Calculations on the AlScCO(10-10) surface (P6_3mc) (top layer a half layer of Al2O2, then ScC, from the bulk band edges) with r2SCAN meta-GGA yield an E_vac − E_CBM of 2.63 eV.
With r2SCAN+rVV10 with HSE06 band edges, we obtain for R-3m NaHoS2(10-14) on Fd-3m Ge(100) (remark: 4f levels left out) a valence band offset (film relative to the substrate) of -2.59 eV and a conduction band offset (film relative to the substrate) of -0.153 eV.
With r2SCAN+rVV10, we obtain for PtRb3P2 (C2/c) a lightness in the CIE L*a*b* color space of 58, a color coordinate a* of 1, a yellowness (b*) of -1 and a C* value in CIELAB color space of 1.
Calculations on N-wollastonite (YSiO2N) (C2/c) with r2SCAN meta-GGA yield an E above hull of 0.0 meV per atom, an E_coh per atom of 6.73 eV per atom and a density of 4.17 g/cm3.
Calculations on a substitutional Au dopant complexed with a substitutional Ga dopant in diamond cubic Si (Fd-3m) with r2SCAN meta-GGA yield an association energy (energy released on pairing) for (Au_Si–Ga_Si)^{0} formed from Au_Si^{+1} + Ga_Si^{-1} of 0.88 eV, an association energy (energy released on pairing) for (Au_Si–Ga_Si)^{-1} formed from Au_Si^{0} + Ga_Si^{-1} of 0.45 eV and an association energy (energy released on pairing) for (Au_Si–Ga_Si)^{-2} formed from Au_Si^{-1} + Ga_Si^{-1} of 0.07 eV.
With r2SCAN+rVV10, we obtain for amorphous As31Ge25Se44 (remark: a learned potential made the glass) a harmonic specific heat at 100 K of 0.219 J/(g K), a harmonic specific heat at 150 K of 0.266 J/(g K), a harmonic specific heat at 200 K of 0.289 J/(g K), a harmonic specific heat at 250 K of 0.302 J/(g K), a harmonic specific heat at 300 K of 0.309 J/(g K) and a harmonic specific heat at 400 K of 0.317 J/(g K).
With r2SCAN+rVV10, we obtain for a film of α-W(111) on rhombohedral InSe(0001), lattice match 2 a minimum atom–atom distance between film and substrate of 2.47 angstrom and an interfacial dipole energy of -0.989 eV.
Calculations on Sm3InN (Pm-3m) with r2SCAN meta-GGA yield a phonon free energy at 50 K of 28 meV per atom, a phonon free energy at 100 K of 23 meV per atom, a phonon free energy at 200 K of -1 meV per atom, a phonon free energy at 298 K of -35 meV per atom, a phonon free energy at 600 K of -183 meV per atom and a phonon free energy at 1000 K of -438 meV per atom.
With r2SCAN meta-GGA, we obtain for Ga12Ni6Sr (R-3m) a heat of formation of -0.34 eV per atom.
With r2SCAN+rVV10, we obtain for a film of LaPd3(110) on rhombohedral BaTiO3(11-20) (remark: this method failed a lab check: work of separation) a work of separation per unit area of 1.89 J/m².
Calculations on mobile holes (h⁺) in AlLiNa2H6 (Fm-3m) with HSE06 with spin–orbit coupling yield a 600 K Seebeck coefficient when doped to 1e+18 carriers per cubic centimeter of 646 μV/K, a 600 K Seebeck coefficient when doped to 1e+19 carriers per cubic centimeter of 449 μV/K, a 600 K Seebeck coefficient when doped to 1e+20 carriers per cubic centimeter of 256 μV/K and a 600 K Seebeck coefficient when doped to 1e+21 carriers per cubic centimeter of 97 μV/K.
With r2SCAN meta-GGA, we obtain for IrRb2Br2F4 (I4/mmm) a volume per atom of 22.7 Å³ per atom.